Within DFT (LDA), Cs2KI3 (space group P-3m1, no. 164) is found to have a unit cell volume (Z = 1) of 284.8 Å³.
Within DFT-r2SCAN, La2Rh3Ge (space group P63/mmc, no. 194) is found to have a cell volume of 228.2 Å³, a number of atoms in the cell of 12 and a volume per atom of 19.02 Å³.
Within DFT (LDA), CsHgSb (space group P63/mmc, no. 194) is found to have a unit cell volume of 227.2 Å³ and a number of formula units Z of 2.
Within r2SCAN+rVV10, K2Cu3Se3 (space group Cmcm) is found to have a unit cell volume (32 atoms) of 845.1 Å³.